BeHg2Zn2Se5 (#119) was studied in DFT-r2SCAN, where its formation energy equals -0.58 eV per atom. Within SevenNet-l3i5 (machine-learned potential), ordered Zr0.5Ti1.5N (#74) is found to have a formation energy of -1.30 eV per atom. Mg8RuIn2 (#71) was studied in DFT-r2SCAN, where its formation energy equals -0.07 eV per atom. Cu5Au7 (#12) was studied in DFT-r2SCAN, where its formation energy equals -0.02 eV per atom.